Calculated properties

When Ca8CuAg2 (Cm) is calculated with DFT-r2SCAN, the ωp is 2.59 eV, the root-mean-square Fermi velocity is 3.25 ×10⁵ m/s, the ρ·λ is 26.0 ×10⁻¹⁶ Ω m², the ωp,min is 2.30 eV, the plasma frequency along the direction where it is highest is 2.75 eV and the ρλ product along the best axis is 23.9 ×10⁻¹⁶ Ω m².

We ran DFT-r2SCAN on CaIr2Ge2 (P4/nmm) and found that its ωp is 4.02 eV, its root-mean-square Fermi velocity is 5.30 ×10⁵ m/s, its ρ·λ is 17.3 ×10⁻¹⁶ Ω m², its ωp,min is 2.10 eV, its plasma frequency along the direction where it is highest is 4.70 eV and its ρλ product along the best axis is 12.9 ×10⁻¹⁶ Ω m².